Computed values

Q: What does DFT (r2SCAN) give for LaPdSi3 (I4mm, tetragonal)?
A: The interband ε2 (3 eV) is 19 and the interband ε2 (5 eV) is 7.9.

Task: estimate the DFT-PBEsol result for a (151)-oriented surface of TiTaB3 (Cmcm, orthorhombic).
Answer: work function 4.11 eV